DFT results

When FePdOTe (space group P4/nmm) is calculated with r²SCAN, the phonon free energy at 50 K is 35 meV/atom, the phonon free energy at 100 K is 30 meV/atom, the phonon free energy at 200 K is 10 meV/atom, the phonon free energy at 298 K is -20 meV/atom, the phonon free energy at 600 K is -155 meV/atom and the phonon free energy at 1000 K is -393 meV/atom.
When zircon lutetium vanadate is calculated with r²SCAN, the phonon free energy at 50 K is 72 meV/atom, the phonon free energy at 100 K is 70 meV/atom, the phonon free energy at 200 K is 60 meV/atom, the phonon free energy at 298 K is 43 meV/atom, the phonon free energy at 600 K is -45 meV/atom and the phonon free energy at 1000 K is -216 meV/atom.
When FeSeS (space group P21/c) is calculated with r²SCAN, the phonon free energy at 50 K is 50 meV/atom, the phonon free energy at 100 K is 49 meV/atom, the phonon free energy at 200 K is 39 meV/atom, the phonon free energy at 298 K is 21 meV/atom, the phonon free energy at 600 K is -74 meV/atom and the phonon free energy at 1000 K is -259 meV/atom.
When Sm3Cu3Sb4 (space group I-43d) is calculated with r²SCAN, the phonon free energy at 50 K is 22 meV/atom, the phonon free energy at 100 K is 17 meV/atom, the phonon free energy at 200 K is -7 meV/atom, the phonon free energy at 298 K is -43 meV/atom, the phonon free energy at 600 K is -198 meV/atom and the phonon free energy at 1000 K is -462 meV/atom.
When Ca(OH)2 (space group P21/c) is calculated with r²SCAN, the phonon free energy at 50 K is 157 meV/atom, the phonon free energy at 100 K is 156 meV/atom, the phonon free energy at 200 K is 150 meV/atom, the phonon free energy at 298 K is 137 meV/atom, the phonon free energy at 600 K is 69 meV/atom and the phonon free energy at 1000 K is -67 meV/atom.
We ran r²SCAN on PrSF (space group P4/nmm) and found that its phonon free energy at 50 K is 39 meV/atom, its phonon free energy at 100 K is 36 meV/atom, its phonon free energy at 200 K is 22 meV/atom, its phonon free energy at 298 K is -3 meV/atom, its phonon free energy at 600 K is -119 meV/atom and its phonon free energy at 1000 K is -333 meV/atom.
We ran r2SCAN+rVV10 on K4CdBr6 (space group R-3c) and found that its phonon free energy at 50 K is 16 meV/atom, its phonon free energy at 100 K is 8 meV/atom, its phonon free energy at 200 K is -23 meV/atom, its phonon free energy at 298 K is -67 meV/atom, its phonon free energy at 600 K is -244 meV/atom and its phonon free energy at 1000 K is -539 meV/atom.
When SrAlGeF (space group P4/nmm) is calculated with r²SCAN, the phonon free energy at 50 K is 36 meV/atom, the phonon free energy at 100 K is 33 meV/atom, the phonon free energy at 200 K is 17 meV/atom, the phonon free energy at 298 K is -10 meV/atom, the phonon free energy at 600 K is -133 meV/atom and the phonon free energy at 1000 K is -356 meV/atom.
We ran r2SCAN+rVV10 on LiBa2GaS4 (space group P21/m) and found that its phonon free energy at 50 K is 35 meV/atom, its phonon free energy at 100 K is 30 meV/atom, its phonon free energy at 200 K is 11 meV/atom, its phonon free energy at 298 K is -18 meV/atom, its phonon free energy at 600 K is -151 meV/atom and its phonon free energy at 1000 K is -385 meV/atom.
We ran r²SCAN on IrSn4 (space group P3121) and found that its phonon free energy at 50 K is 21 meV/atom, its phonon free energy at 100 K is 15 meV/atom, its phonon free energy at 200 K is -11 meV/atom, its phonon free energy at 298 K is -48 meV/atom, its phonon free energy at 600 K is -207 meV/atom and its phonon free energy at 1000 K is -478 meV/atom.
We ran r2SCAN+U on MgMnO3 (space group Pnma) and found that its phonon free energy at 50 K is 76 meV/atom, its phonon free energy at 100 K is 75 meV/atom, its phonon free energy at 200 K is 70 meV/atom, its phonon free energy at 298 K is 58 meV/atom, its phonon free energy at 600 K is -13 meV/atom and its phonon free energy at 1000 K is -161 meV/atom.
When double perovskite Sr2ScTaO6 (space group P21/c) is calculated with r²SCAN, the phonon free energy at 50 K is 58 meV/atom, the phonon free energy at 100 K is 56 meV/atom, the phonon free energy at 200 K is 45 meV/atom, the phonon free energy at 298 K is 26 meV/atom, the phonon free energy at 600 K is -71 meV/atom and the phonon free energy at 1000 K is -255 meV/atom.
We ran r²SCAN on CuGe2P3 (space group Imm2) and found that its phonon free energy at 50 K is 46 meV/atom, its phonon free energy at 100 K is 43 meV/atom, its phonon free energy at 200 K is 30 meV/atom, its phonon free energy at 600 K is -102 meV/atom and its phonon free energy at 1000 K is -304 meV/atom.
When rocksalt calcium polonide is calculated with r2SCAN+rVV10, the phonon free energy at 50 K is 19 meV/atom, the phonon free energy at 100 K is 11 meV/atom, the phonon free energy at 200 K is -18 meV/atom, the phonon free energy at 298 K is -59 meV/atom, the phonon free energy at 600 K is -228 meV/atom and the phonon free energy at 1000 K is -513 meV/atom.
When Tm2O2S (thulium oxysulfide) (space group P-3m1) is calculated with r²SCAN, the phonon free energy at 50 K is 52 meV/atom, the phonon free energy at 100 K is 50 meV/atom, the phonon free energy at 200 K is 38 meV/atom, the phonon free energy at 298 K is 18 meV/atom, the phonon free energy at 600 K is -84 meV/atom and the phonon free energy at 1000 K is -277 meV/atom.
We ran r²SCAN on Ag3In2(PO4)3 (space group C2/c) and found that its phonon free energy at 50 K is 77 meV/atom, its phonon free energy at 100 K is 74 meV/atom, its phonon free energy at 200 K is 61 meV/atom, its phonon free energy at 298 K is 42 meV/atom, its phonon free energy at 600 K is -53 meV/atom and its phonon free energy at 1000 K is -231 meV/atom.
We ran r2SCAN+U on Ti3V2O9 (space group C2/c) and found that its phonon free energy at 50 K is 72 meV/atom, its phonon free energy at 100 K is 71 meV/atom, its phonon free energy at 200 K is 65 meV/atom, its phonon free energy at 298 K is 52 meV/atom, its phonon free energy at 600 K is -22 meV/atom and its phonon free energy at 1000 K is -175 meV/atom.
When Sr3Fe2O5Br2 (space group I4/mmm) is calculated with r2SCAN+U+rVV10, the phonon free energy at 50 K is 47 meV/atom, the phonon free energy at 100 K is 44 meV/atom, the phonon free energy at 200 K is 29 meV/atom, the phonon free energy at 298 K is 5 meV/atom, the phonon free energy at 600 K is -109 meV/atom and the phonon free energy at 1000 K is -317 meV/atom.
We ran r²SCAN on Tm4RhIn (space group F-43m) and found that its phonon free energy at 50 K is 17 meV/atom, its phonon free energy at 100 K is 9 meV/atom, its phonon free energy at 200 K is -21 meV/atom, its phonon free energy at 298 K is -63 meV/atom, its phonon free energy at 600 K is -236 meV/atom and its phonon free energy at 1000 K is -525 meV/atom.
When 6H-Ba3FeRu2O9 is calculated with r2SCAN+U, the phonon free energy at 50 K is 55 meV/atom, the phonon free energy at 100 K is 53 meV/atom, the phonon free energy at 200 K is 41 meV/atom, the phonon free energy at 298 K is 22 meV/atom, the phonon free energy at 600 K is -77 meV/atom and the phonon free energy at 1000 K is -266 meV/atom.
When Gd3CuSiS7 (space group P63) is calculated with r²SCAN, the phonon free energy at 50 K is 40 meV/atom, the phonon free energy at 100 K is 37 meV/atom, the phonon free energy at 200 K is 21 meV/atom, the phonon free energy at 298 K is -5 meV/atom, the phonon free energy at 600 K is -126 meV/atom and the phonon free energy at 1000 K is -344 meV/atom.
When BaCu(CO3)F2 (space group Pbcm) is calculated with r²SCAN, the phonon free energy at 50 K is 78 meV/atom, the phonon free energy at 100 K is 76 meV/atom, the phonon free energy at 200 K is 64 meV/atom, the phonon free energy at 298 K is 44 meV/atom, the phonon free energy at 600 K is -51 meV/atom and the phonon free energy at 1000 K is -230 meV/atom.
When alpha-praseodymium metaborate is calculated with r²SCAN, the phonon free energy at 50 K is 112 meV/atom, the phonon free energy at 100 K is 111 meV/atom, the phonon free energy at 200 K is 105 meV/atom, the phonon free energy at 298 K is 94 meV/atom, the phonon free energy at 600 K is 31 meV/atom and the phonon free energy at 1000 K is -99 meV/atom.
We ran r2SCAN+rVV10 on VO2F (vanadium dioxide fluoride) (space group Pnma) and found that its phonon free energy at 50 K is 75 meV/atom, its phonon free energy at 100 K is 73 meV/atom, its phonon free energy at 200 K is 64 meV/atom, its phonon free energy at 298 K is 47 meV/atom, its phonon free energy at 600 K is -38 meV/atom and its phonon free energy at 1000 K is -204 meV/atom.